Computed values

With r²SCAN+rVV10, we obtain for SrAl₂As₂ in R3̄m, No. 166 (at 600 kelvin) a median mean free path of heat carriers of 19 nm, a median group velocity of heat-carrying phonons of 2.5 km s⁻¹ and a median phonon scattering time for heat-carrying modes of 8.0 ps. Calculations on Na₆H₅Cl in C2/m, No. 12 with hybrid DFT (HSE06) yield a theoretical band-gap energy of 5.14 eV. Calculations on mobile holes (h⁺) in ScMo₂O₇F in P2/c, No. 13 with r²SCAN + spin-orbit coupling yield a Seebeck coefficient α for a doping density of 1e+18/cm³ at 300 K of 658 μV/K, a Seebeck coefficient α for a doping density of 1e+19/cm³ at 300 K of 460 μV/K, a Seebeck coefficient α for a doping density of 1e+20/cm³ at 300 K of 263 μV/K and a Seebeck coefficient α for a doping density of 1e+21/cm³ at 300 K of 93 μV/K. Calculations on C₁₈H₁₀N₂SSe in Pmn2₁, No. 31 with r²SCAN+rVV10 yield a mean atomic volume of 10.5 Å^3/atom. Calculations on O vacancy in NbO(AsO4) in P4/n (site 2c at 0.25 0.25 0.73) with r²SCAN with HSE06 band edges (remark: further charges may be stable) yield a (2+/+) level relative to the valence band maximum of 3.90 eV and a (2+/+) level's depth below the conduction band minimum of 0.94 eV. Calculations on AgGaTeSe in Cc, No. 9 with r²SCAN+rVV10 yield a phonon contribution to the Helmholtz free energy (T = 50 K) of 22 meV per atom, a phonon contribution to the Helmholtz free energy (T = 100 K) of 15 meV per atom, a phonon contribution to the Helmholtz free energy (T = 200 K) of -13 meV per atom, a phonon contribution to the Helmholtz free energy (T = 298 K) of -52 meV per atom, a phonon contribution to the Helmholtz free energy (T = 600 K) of -215 meV per atom and a phonon contribution to the Helmholtz free energy (T = 1000 K) of -492 meV per atom. With r²SCAN+rVV10, we obtain for Pd₄SnTe₅ in C2/m, No. 12 a Vzz(Sn) of -9.00 ×10²¹ V/m² and an EFG asymmetry parameter η at the Sn site of 0.64. With r²SCAN + spin-orbit coupling, we obtain for ordered Hg₀.₂Cd₀.₈O in C2/m, No. 12 (remark: The undoped crystal's own electrons and holes change the coefficient by 10 μV/K or more up to 10²¹ per cm³ at 300 K, up to 10²¹ at 600 K and up to 10²¹ at 900 K, and the second set's often at heavier doping and lower temperature too. Those values hang on the overlap, and on giving electrons and holes the same relaxation time. r2SCAN can close a real gap) an intrinsic conductivity per unit relaxation time (σ/τ) along the best-conducting principal axis at T = 300 K of 19 ×10¹⁸ per Ω m s, an intrinsic conductivity per unit relaxation time (σ/τ) along the best-conducting principal axis at T = 600 K of 23 ×10¹⁸ per Ω m s, an intrinsic conductivity per unit relaxation time (σ/τ) along the best-conducting principal axis at T = 900 K of 27 ×10¹⁸ per Ω m s, a second-largest principal value of intrinsic σ/τ at 300 K of 18 ×10¹⁸ per Ω m s, a second-largest principal value of intrinsic σ/τ at 600 K of 22 ×10¹⁸ per Ω m s and a second-largest principal value of intrinsic σ/τ at 900 K of 27 ×10¹⁸ per Ω m s. Calculations on LiLa₂WO₆ in P2₁/c, No. 14 with r²SCAN+U yield a Vzz(Li) of -0.052 ×10²¹ V/m², an EFG asymmetry parameter η at the Li site of 0.96, a Li NQCC (absolute value) of 0.051 MHz, a frequency of the uppermost Li NQR line of 0.029 MHz, a Vzz(La) of -11.3 ×10²¹ V/m² and an EFG asymmetry parameter η at the La site of 0.43. Calculations on Tl3RhCl7 in Cm with r²SCAN+rVV10 yield a mean net atomic charge of Tl from Bader analysis of 0.81 e, a mean net atomic charge of Rh from Bader analysis of 1.08 e and a mean net atomic charge of Cl from Bader analysis of -0.50 e. Calculations on mobile holes (h⁺) in C₂H₄N₈O₂Rb₂ in P2₁/c, No. 14 with HSE06 + spin-orbit coupling yield a (PF/τ)_max (300 K) of 9.6 ×10¹⁰ W/(m K² s), a (PF/τ)_max (600 K) of 13 ×10¹⁰ W/(m K² s) and a (PF/τ)_max (900 K) of 14 ×10¹⁰ W/(m K² s). Calculations on holes in GeSiO4 in I-4 with HSE06 + spin-orbit coupling (remark: The holes are so heavy that they may hop rather than move in bands, which the calculation assumes) yield a Seebeck coefficient α for a doping density of 1e+18/cm³ at 300 K of 868 μV/K, a Seebeck coefficient α for a doping density of 1e+19/cm³ at 300 K of 669 μV/K, a Seebeck coefficient α for a doping density of 1e+20/cm³ at 300 K of 471 μV/K and a Seebeck coefficient α for a doping density of 1e+21/cm³ at 300 K of 273 μV/K. Calculations on Tl₂(SH)Cl in P2₁/m, No. 11 with r²SCAN+rVV10 yield a mean net atomic charge of Tl from Bader analysis of 0.66 e, a mean net atomic charge of H from Bader analysis of -0.05 e, a mean net atomic charge of S from Bader analysis of -0.54 e and a mean net atomic charge of Cl from Bader analysis of -0.72 e. Calculations on conduction electrons in LaRhC₂ in P4₁, No. 76 with HSE06 + spin-orbit coupling yield a Seebeck coefficient α for a doping density of 1e+18/cm³ at 600 K of 52 μV/K, a Seebeck coefficient α for a doping density of 1e+19/cm³ at 600 K of 3 μV/K, a Seebeck coefficient α for a doping density of 1e+20/cm³ at 600 K of -194 μV/K and a Seebeck coefficient α for a doping density of 1e+21/cm³ at 600 K of -106 μV/K. Calculations on the (131) surface of Zr₃C₂O in C2/m, No. 12 (terminated by Zr₃C₂O over Zr₃C₂O) with DFT (r2SCAN) yield a vacuum work function of 2.57 eV. Calculations on C₁₉H₁₈O₃ in P1̄, No. 2 with r²SCAN + spin-orbit coupling yield a magnitude of the valence-band spin splitting of 0.00 meV, a valence-band spin-splitting constant of 0.00 eV Å, a SOC-induced conduction-band spin splitting of 0.00 meV and a conduction-band spin-splitting coefficient α of 0.00 eV Å. With DFT (r2SCAN), we obtain for SrPdSn in Pnma, No. 62 a density of states at the Fermi level of 0.38 per eV per atom. Calculations on Geᵢ in CaGeO₃ wollastonite in P1̄, No. 2 with DD-RSH-CAM (remark: further charges may be stable) yield a (4+/2+) level relative to the valence band maximum of 3.15 eV, a (4+/2+) level's depth below the conduction band minimum of 4.77 eV, a (2+/0) level relative to the valence band maximum of 5.61 eV and a (2+/0) level's depth below the conduction band minimum of 2.31 eV. Calculations on Ba₄Ir₃Ag in Pm, No. 6 with DFT (r2SCAN) yield a reflectivity (450 nm) of 46 %, a reflectivity (550 nm) of 44 %, a reflectivity (633 nm) of 44 % and a reflectivity (650 nm) of 45 %. With DFT-PBEsol, we obtain for DyCu4Ag in F-43m a shear elastic modulus of 48 GPa and an elastic modulus of 128 GPa. With r²SCAN+D4, we obtain for Ca₃BPO₃ in P6₃/mmc, No. 194 a lowest ω_opt(Γ) (< 0 if imaginary) of 84.56 cm-1, an average electronic part of the relative permittivity of 4.559, a mean long-wavelength refractive index of 2.135 and a birefringence Δn (ne − no) of -0.117. With HSE03, we obtain for Zr₄GaZnC₂ in P6̄m2, No. 187 a mean atomic volume of 17.1 Å^3/atom. With DFT (r2SCAN), we obtain for amorphous ZrMo (atomic ratio Zr:Mo = 75:25) (remark: a learned potential made the glass) a specific heat capacity in the harmonic approximation at 500 K of 0.266 kJ/(kg K) and a specific heat capacity in the harmonic approximation at 600 K of 0.267 kJ/(kg K). Calculations on Pt₃Cd in P4/mmm, No. 123 with r²SCAN+rVV10 yield a mean atomic volume of 15.9 Å^3/atom.